formula  symmetry  system  theory  remark  result
Tl3PaNp2S6  C2/m  -  r2SCAN+rVV10  -  volume 26.9 Å³/atom
hexagonal Cu$_{6}$ZnAl  P-6m2  -  r2SCAN meta-GGA  -  elastic constant (C11) 232 GPa; elastic constant (C12) 135 GPa; elastic constant (C13) 86.8 GPa; elastic constant (C33) 277 GPa; elastic constant (C44) 46.1 GPa
Mg6TiO8  Fm-3m  +2% uniaxial strain along [001]  DFT-LDA  doubtful  mean electron effective mass 2.66 m_e
monoclinic Ag$_{3}$Sc$_{2}$SnSe$_{6}$  C2/m  -  r2SCAN meta-GGA  -  interband ε2 (0.5 eV) 0.14; interband ε2 (0.75 eV) 2.0; interband ε2 (1 eV) 4.5; interband ε2 (1.25 eV) 5.6; interband ε2 (1.5 eV) 7.0; interband ε2 (2 eV) 4.8
monoclinic Sr$_{2}$Ca$_{3}$Sb$_{4}$  P2$_{1}$/c  electrons as charge carriers  r2SCAN + spin-orbit coupling  The undoped crystal's own electrons and holes change the coefficient by 10 μV/K or more up to 10¹⁸ per cm³ at 300 K, up to 10²⁰ at 600 K and up to 10²⁰ at 900 K, and the second set's often at heavier doping and lower temperature too. Those values hang on the gap, and on giving electrons and holes the same relaxation time. r2SCAN usually makes a gap too narrow. HSE06 gives these bands a gap of 0.52 eV  Seebeck coefficient at 600 K (doping 1e+18 per cm³) -97 μV/K; Seebeck coefficient at 600 K (doping 1e+19 per cm³) -170 μV/K; Seebeck coefficient at 600 K (doping 1e+20 per cm³) -308 μV/K; Seebeck coefficient at 600 K (doping 1e+21 per cm³) -130 μV/K
monoclinic KRuO$_{3}$  P2$_{1}$/c  -  PBEsol+DMFT  -  largest lasting moment of a d shell in the paramagnet 0.684 μB; largest instantaneous moment of a d shell 1.569 μB
BaSrMo2O8  I-4m2  -  r2SCAN shifted to the HSE06 gap  -  refractive index at 589 nm (across c) 1.86; refractive index at 589 nm (along c) 1.96
MnN2F4  C2/m  -  r2SCAN+U+rVV10 and HSE06  -  static dielectric constant 4.2
barium tetragermanate-type BaSi$_{4}$O$_{9}$  P321  K replacing Ba  r2SCAN with HSE06 band edges  further charges may be stable  transition level above valence band (0/-1) 1.44 eV; transition level below conduction band (0/-1) 5.01 eV
orthorhombic SrIn$_{2}$S$_{4}$  Fddd  S-on-In antisite defect, site 32h at 0.09 0 0.95, in the growth that favours it most  r2SCAN+rVV10 with HSE06 band edges  -  formation energy with Fermi level at valence band top (charge +3) -0.38 eV; formation energy with Fermi level at valence band top (charge +2) 0.05 eV; formation energy with Fermi level at valence band top (charge +1) 0.80 eV; formation energy with Fermi level at valence band top (charge 0) 1.68 eV; formation energy with Fermi level at valence band top (charge -1) 3.17 eV
Mg2GeO4  Pnma  Sb on Ge's site  r2SCAN with HSE06 band edges  -  transition level above valence band (+1/0) 3.54 eV; transition level below conduction band (+1/0) 1.93 eV; transition level above valence band (0/-1) 4.36 eV; transition level below conduction band (0/-1) 1.11 eV
monoclinic YScAl$_{2}$N$_{4}$  P2/m  -  PET-MAD-S 1.6 (machine-learned potential)  -  lowest optical phonon at the zone centre (negative if imaginary) 139.4 cm⁻¹
β-AgVO$_{3}$  Cm  Ag vacancy, site 2a at 0.3 0 0.91  HSE06 hybrid DFT  further charges may be stable  transition level above valence band (0/-1) 0.47 eV; transition level below conduction band (0/-1) 2.38 eV
half-Heusler TiNiSn  F-43m  -  r2SCANh  -  elastic constant C33 256 GPa; elastic constant C44 76.5 GPa; elastic constant C66 76.5 GPa
tetragonal Na$_{2}$BaSnTe$_{4}$  I-42m  -  r2SCAN+rVV10  -  quadrupole coupling size (Ba) 21.1 MHz; highest NQR line (Ba) 10.6 MHz; field gradient Vzz (Sn) 1.54 ×10²¹ V/m²; field gradient's asymmetry (Sn) 0.00; field gradient Vzz (Te) 50.9 ×10²¹ V/m²; field gradient's asymmetry (Te) 0.12
trigonal LiOsF$_{6}$  P312  -  r2SCAN meta-GGA  -  lowest optical phonon at the zone centre (negative if imaginary) 127.2 cm⁻¹
orthorhombic CuScSnS$_{3}$  Cmc2$_{1}$  -  r2SCAN shifted to the HSE06 gap  -  calculated onset above band gap 0.22 eV; onset of direct absorption at 10 per μm 2.81 eV; direct absorption at 589 nm 0.00 per μm; efficiency of an ideal solar cell 0.5 μm thick by direct absorption 15.9 %
triclinic C$_{17}$H$_{13}$F$_{5}$N$_{2}$O$_{2}$  P-1  -  r2SCAN+rVV10  -  energy above hull 311 meV/atom; cohesive energy 5.05 eV/atom; density 1.71 g/cm³
cubic ScMgCuAu  F-43m  -  r2SCAN meta-GGA  -  elastic constant (C11) 129 GPa; elastic constant (C12) 82.4 GPa; elastic constant (C44) 57.9 GPa
tetragonal NbOBr$_{3}$  P-42$_{1}$m  hole carriers  HSE06 + spin-orbit coupling  -  Seebeck coefficient at 600 K (doping 1e+18 per cm³) 757 μV/K; Seebeck coefficient at 600 K (doping 1e+19 per cm³) 558 μV/K; Seebeck coefficient at 600 K (doping 1e+20 per cm³) 361 μV/K; Seebeck coefficient at 600 K (doping 1e+21 per cm³) 169 μV/K
HoAl3(BO3)4  R32  -  r2SCAN shifted to the HSE06 gap  -  refractive index at 589 nm (across c) 1.75; refractive index at 589 nm (along c) 1.69
CsNaTcBr6  P-31c  -  r2SCAN+rVV10  -  formation energy -1.16 eV/atom
monoclinic V$_{5}$Mo  C2/m  -  r2SCAN meta-GGA  -  net magnetic moment 0.00 μB/atom
rhombohedral Ba$_{3}$SrMg$_{8}$  R3m  -  r2SCAN meta-GGA  -  formation energy -0.09 eV/atom